DFT results

HSE06 run on Hf11WN16 (P-4) finished: total magnetic moment = 0.00 μB/formula unit
r2SCAN run on EuAlH5 (P212121) finished: total magnetic moment per formula unit = 7.0 μB
HSE03 run on VFeO3 (R3c) (remark: other calculations of this phase find no net moment) finished: total magnetic moment = 7.0 μB/formula unit
r2SCAN run on reidite (zirconium silicate) finished: magnetic moment = 0.00 μB per formula unit